crystal  space group  system  method  result
discandium carbide  P-3m1, trigonal  -  HSEsol  electronic DOS in a window of about ±0.2 eV centered on the Fermi energy 0.562 states/eV per atom; average band velocity magnitude at EF 2.731 10⁵ m/s
TiCu4ZnAl2  I41/amd  -  r2SCAN  density of states at the Fermi level 0.19 per eV per atom
Mg₂MnSnO₆  R-3, rhombohedral  -  r2SCAN+U+rVV10  density 5.08 g cm⁻³; energy relative to competing phases 38 meV atom⁻¹
Ru₃Al₂Si₃  P-1, triclinic  B dopant on a Si site, site 2i at 0.27 0.03 0.52, in the growth that favours it most  r2SCAN with HSE06 band edges  defect formation energy at the valence band maximum (q = 0) 0.63 eV; defect formation energy at the valence band maximum (q = -1) 0.64 eV